Calculated properties

DFT (LDA) predicts that B2PN in #122 has an incompressibility of 252 GPa.
r²SCAN+rVV10 predicts that Cs3K3Mg5F16 in #107 has an incompressibility of 64 GPa.
r²SCAN+rVV10 gives Ba2GaSnS5 in #36 an incompressibility of 48 GPa.
DFT (r2SCAN) predicts that Fe6NiIr3 in #160 has an incompressibility of 219 GPa.
hybrid DFT (HSE06) predicts that Rb2CaMgSb2 in P-4m2 has an incompressibility of 21 GPa.
DFT (r2SCAN) gives BaCaMgTe3 in #62 an incompressibility of 29 GPa.
DFT (r2SCAN) predicts that Nb3Rh3Pd2 in Immm has an incompressibility of 230 GPa.
r²SCAN+rVV10 gives Sc4GeS2 in Cmcm an incompressibility of 97 GPa.
DFT (r2SCAN) gives K2HAsO4·6H2O in #9 an incompressibility of 25 GPa.
DFT (r2SCAN) predicts that SrMg3TiN4 in #8 has an incompressibility of 114 GPa.
r²SCAN+rVV10 predicts that Ba2La3Te6 in C2/m has an incompressibility of 34 GPa.
DFT (r2SCAN) predicts that Ni4FeO5 in #87 has an incompressibility of 210 GPa.
r²SCAN+D4 predicts that pilsenite (Bi4Te3) in #166 has an incompressibility of 27 GPa.
DFT (r2SCAN) gives GdCr4Al8 in #139 an incompressibility of 97 GPa.
DFT (r2SCAN) predicts that ScRu2 in Fd-3m has an incompressibility of 201 GPa.
r²SCAN+rVV10 gives SrY2S4 in Cmcm an incompressibility of 69 GPa.
DFT (r2SCAN) predicts that Rh3ZnAl2 in #123 has an incompressibility of 209 GPa.
DFT (r2SCAN) gives HfNiPtCu in #119 an incompressibility of 198 GPa.
r²SCAN+rVV10 gives ZnAlSbTe in #160 an incompressibility of 46 GPa.
hybrid DFT (HSE06) gives AgTeF6 in #225 an incompressibility of 27 GPa.
DFT (r2SCAN) gives W2Mn3CoGa2 in #107 an incompressibility of 245 GPa.
DFT (PBEsol) gives ZnTiF6 in #225 an incompressibility of 93 GPa.
DFT (r2SCAN) gives YTa2Os3 in P4/mmm an incompressibility of 210 GPa.
DFT (PBEsol) predicts that Ag2SiSe3 in #36 has an incompressibility of 54 GPa.